Simulation summary

Compound & Symmetry & Functional & Energy advantage of parallel spin alignment over the best alternative arrangement [meV per magnetic atom] \\
\hline
GaMnO$_{3}$ & #2 & r²SCAN & -27 \\
Fe$_{2}$LaRaO$_{5}$ & #123 & r²SCAN & -174 \\
TaTiO$_{4}$ & #7 & r2SCAN+U & -2 \\
HgMnS2 & R3m & r²SCAN & -81 \\